DFT results

Within r2SCAN, monoclinic Ba₈Rh₂Ag (space group #12) is found to have a plasma frequency of 1.68 eV, a rms Fermi velocity of 2.69 ×10⁵ m/s, a resistivity times mean free path of 49.9 ×10⁻¹⁶ Ω m², a lowest plasma frequency of 1.29 eV, a highest plasma frequency of 2.07 eV and a resistivity times mean free path along best axis of 31.9 ×10⁻¹⁶ Ω m².

orthorhombic Cr₂Rh₃Zn (space group #47) was studied in r2SCAN, where its plasma frequency equals 3.59 eV, its rms Fermi velocity equals 2.83 ×10⁵ m/s, its resistivity times mean free path equals 12.2 ×10⁻¹⁶ Ω m², its lowest plasma frequency equals 2.65 eV, its highest plasma frequency equals 4.03 eV and its resistivity times mean free path along best axis equals 9.71 ×10⁻¹⁶ Ω m².

Within r2SCAN, monoclinic Hf₅P₆ (space group #12) is found to have a plasma frequency of 4.52 eV, a rms Fermi velocity of 7.23 ×10⁵ m/s, a resistivity times mean free path of 17.9 ×10⁻¹⁶ Ω m², a lowest plasma frequency of 4.26 eV, a highest plasma frequency of 4.70 eV and a resistivity times mean free path along best axis of 16.6 ×10⁻¹⁶ Ω m².

Within r2SCAN, Pd5AgP (space group P4/mmm) is found to have a plasma frequency of 4.96 eV, a rms Fermi velocity of 6.18 ×10⁵ m/s, a resistivity times mean free path of 13.1 ×10⁻¹⁶ Ω m², a lowest plasma frequency of 4.82 eV, a highest plasma frequency of 5.02 eV and a resistivity times mean free path along best axis of 12.7 ×10⁻¹⁶ Ω m².

Within r2SCAN, LaIrGe (space group Pnma) is found to have a plasma frequency of 3.18 eV, a rms Fermi velocity of 3.85 ×10⁵ m/s, a resistivity times mean free path of 20.7 ×10⁻¹⁶ Ω m², a lowest plasma frequency of 3.00 eV, a highest plasma frequency of 3.52 eV and a resistivity times mean free path along best axis of 17.9 ×10⁻¹⁶ Ω m².

orthorhombic CuScGeTe₃ (space group #63) was studied in r²SCAN+rVV10, where its plasma frequency equals 1.41 eV, its rms Fermi velocity equals 4.03 ×10⁵ m/s, its resistivity times mean free path equals 105 ×10⁻¹⁶ Ω m², its lowest plasma frequency equals 1.19 eV, its highest plasma frequency equals 1.66 eV and its resistivity times mean free path along best axis equals 68.0 ×10⁻¹⁶ Ω m².

Within r2SCAN, tetragonal Ti₂MnNiPt₂Ga₂ (space group #115) is found to have a plasma frequency of 1.87 eV, a rms Fermi velocity of 1.72 ×10⁵ m/s, a resistivity times mean free path of 27.1 ×10⁻¹⁶ Ω m², a lowest plasma frequency of 1.68 eV, a highest plasma frequency of 1.95 eV and a resistivity times mean free path along best axis of 24.6 ×10⁻¹⁶ Ω m².

ScMgSn3 (space group Pbcm) was studied in r2SCAN, where its plasma frequency equals 4.31 eV, its rms Fermi velocity equals 5.99 ×10⁵ m/s, its resistivity times mean free path equals 17.5 ×10⁻¹⁶ Ω m², its lowest plasma frequency equals 3.44 eV, its highest plasma frequency equals 4.83 eV and its resistivity times mean free path along best axis equals 14.9 ×10⁻¹⁶ Ω m².

monoclinic Y₄AsS₂ (space group #12) was studied in r2SCAN, where its plasma frequency equals 2.27 eV, its rms Fermi velocity equals 3.31 ×10⁵ m/s, its resistivity times mean free path equals 33.5 ×10⁻¹⁶ Ω m², its lowest plasma frequency equals 2.11 eV, its highest plasma frequency equals 2.38 eV and its resistivity times mean free path along best axis equals 29.0 ×10⁻¹⁶ Ω m².

Within r2SCAN, tetragonal TiPt₇Ge₂ (space group #139) is found to have a plasma frequency of 3.76 eV, a rms Fermi velocity of 5.15 ×10⁵ m/s, a resistivity times mean free path of 19.1 ×10⁻¹⁶ Ω m², a lowest plasma frequency of 3.05 eV, a highest plasma frequency of 4.07 eV and a resistivity times mean free path along best axis of 16.7 ×10⁻¹⁶ Ω m².

tetragonal platinum monoboride (space group #139) was studied in r2SCAN, where its plasma frequency equals 3.63 eV, its rms Fermi velocity equals 8.87 ×10⁵ m/s, its resistivity times mean free path equals 35.1 ×10⁻¹⁶ Ω m², its lowest plasma frequency equals 2.54 eV, its highest plasma frequency equals 4.06 eV and its resistivity times mean free path along best axis equals 29.5 ×10⁻¹⁶ Ω m².

Within r2SCAN, tetragonal MgHfCoRh (space group #99) is found to have a plasma frequency of 2.57 eV, a rms Fermi velocity of 3.37 ×10⁵ m/s, a resistivity times mean free path of 27.6 ×10⁻¹⁶ Ω m², a lowest plasma frequency of 1.52 eV, a highest plasma frequency of 2.96 eV and a resistivity times mean free path along best axis of 21.4 ×10⁻¹⁶ Ω m².